{"compound": "cubic ZnSe(110)/fluorite-type HgF2(110)", "method": "r2SCAN+rVV10", "work of separation [J/m²]": 1.40, "shortest distance across [Å]": 1.92, "interface dipole [eV]": 0.0997}
{"compound": "YLuW2N6", "space_group": "C2/c", "method": "AM05", "computed band gap [eV]": 2.15}
{"compound": "LuFeNO", "space_group": "P4/mmm", "system": "spins up-up-down-down", "method": "HISS", "remark": "doubtful: the cells may be in different spin or electronic states, so their differences needn't come from the stated change", "computed band gap [eV]": 1.30}
{"compound": "RbAlAsH", "space_group": "P63mc", "method": "HSEsol", "volume [Å³ per atom]": 22.6}
{"compound": "LaYGaZn", "space_group": "F-43m", "method": "HSE06 hybrid DFT", "remark": "without LO-TO splitting", "highest zone-center phonon frequency [cm⁻¹]": 143}
{"compound": "Ta2Pt3S8", "space_group": "Pbam", "system": "neutral Ta vacancy (V(Ta)), Ta-rich", "method": "r2SCAN meta-GGA", "formation energy [eV]": 7.52}
{"compound": "Co6O5F7", "space_group": "P1", "method": "r2SCAN+U shifted to the HSE06 gap", "refractive index at 589 nm (nearly perpendicular to the ac plane)": 2.66, "refractive index at 589 nm (at 10° from c)": 3.32, "refractive index at 589 nm (at 25° from a)": 3.31}
{"compound": "HoIrGe2", "space_group": "Immm", "method": "r2SCAN meta-GGA", "rms displacement along one axis at 0 K (Ho) [Å]": 0.034, "rms displacement along one axis at 0 K (Ir) [Å]": 0.029, "rms displacement along one axis at 0 K (Ge) [Å]": 0.040}
{"compound": "Hf2Ti3Rh", "space_group": "R-3m", "method": "DFT-LDA", "remark": "doubtful: it includes the strain energy of another functional's geometry", "formation energy [eV per atom]": -0.34}
{"compound": "Hf2IrAu3", "space_group": "P4mm", "system": "193Ir nuclear gamma resonance (NGR) spectrum", "method": "r2SCAN meta-GGA", "isomer shift against Ir metal (Ir) [mm/s]": 0.23}
{"compound": "CoNi2", "space_group": "P-3m1", "method": "EAM (force field)", "lowest optical phonon at the zone centre (negative if imaginary) [cm⁻¹]": 118.8}
{"compound": "B2AsBi", "space_group": "R3m", "system": "-1% uniaxial strain along [11-20]", "method": "HSE06 hybrid DFT", "computed smallest direct gap [eV]": 0.836}
{"compound": "PbAl2Se2S2", "space_group": "Cccm", "method": "r2SCAN+rVV10", "electrons per atom (filled shells, S 3p)": 4.7, "band centre from the valence band top (filled shells, S 3p) [eV]": -2.18}
{"compound": "CsOH·2H2O", "space_group": "Pca21", "system": "Sr on the Cs site (Sr(Cs)), site 4a at 0.15 0.4 0.39, in the growth that favours it most", "method": "r2SCAN with HSE06 band edges", "formation energy with Fermi level at valence band top (charge +1) [eV]": -2.17, "formation energy with Fermi level at valence band top (charge 0) [eV]": 3.75, "formation energy with Fermi level at valence band top (charge -1) [eV]": 9.89}
{"compound": "YbAu3 (100) surface", "space_group": "Pmmn", "system": "4.9 Å film", "method": "r2SCAN meta-GGA", "remark": "doubtful", "mean distance to the nearest neighbour [Å]": 2.927, "distance between the film's outermost nuclei [Å]": 3.074, "shortest distance between two atoms [Å]": 2.882}
{"compound": "K3YBi2S6", "space_group": "C2/m", "method": "r2SCAN shifted to the HSE06 gap+SOC", "refractive index at long wavelengths": 2.61, "electronic permittivity": 6.81, "refractive index at 589 nm": 2.97, "birefringence at long wavelengths": 0.260, "birefringence at 589 nm": 0.434, "onset of direct absorption at 1 per μm [eV]": 2.48}
{"compound": "NiTi2(PO4)3", "space_group": "R-3c", "method": "HSE06 hybrid DFT", "computed band gap [eV]": 0.48}
{"compound": "TlAsI4", "space_group": "C2/c", "method": "r2SCAN+rVV10", "computed least direct gap with spin-orbit coupling [eV]": 1.77}
{"compound": "chalcopyrite BeSnAs2", "system": "As on the Sn site (As(Sn)), in the growth that favours it most", "method": "r2SCAN with HSE06 band edges", "formation energy with Fermi level in mid gap [eV]": 0.93}
{"compound": "SrNi", "space_group": "Cmcm", "method": "r2SCAN meta-GGA", "elastic constant (C44) [GPa]": 20.1, "elastic constant (C55) [GPa]": 16.6, "elastic constant (C66) [GPa]": 26.3}
{"compound": "Ta4AlC3 (10-10) surface", "space_group": "P63/mmc", "system": "Ta2AlC2-terminated, with Ta4C2 beneath", "method": "r2SCAN meta-GGA", "outer atoms move out from slab middle (Ta) [Å]": -0.18, "outer atoms move out from slab middle (Al) [Å]": -0.20, "outer atoms move out from slab middle (C) [Å]": -0.15}
{"compound": "Fr2NaGaF6", "space_group": "R-3m", "method": "HSE06 hybrid DFT", "computed band gap [eV]": 7.97}
{"compound": "AsSe2", "space_group": "C2", "method": "r2SCAN+rVV10 and r2SCAN", "remark": "signs depend on the cell's orientation", "piezoelectric stress coefficient (e34) [C/m²]": -0.07, "piezoelectric stress coefficient (e36) [C/m²]": 0.04}
{"compound": "NiCu2Al", "space_group": "P4/mmm", "system": "on the lattice of TiCu2Al", "method": "r2SCAN meta-GGA", "mean distance to the nearest neighbour [Å]": 2.627, "mean distance from the Ni site to its 12 nearest neighbours [Å]": 2.698}